First-principles data

compound; space group; case; functional; lowest optical phonon at the zone centre (negative if imaginary) [cm⁻¹]
rock-salt CaO; -; +2% biaxial strain in (110), no Poisson relaxation; rigid-ion Morse (force field); 329.4
Y4HfRh5; P4/mmm, #123; -; PET-OMat-S (machine-learned potential); 37.52
Cs3RbAu2P2; Pm, #6; -; DFT-PBEsol; 32.93
Cd2Hg3S3Se2; Imm2; -; Stillinger-Weber (force field); 43.69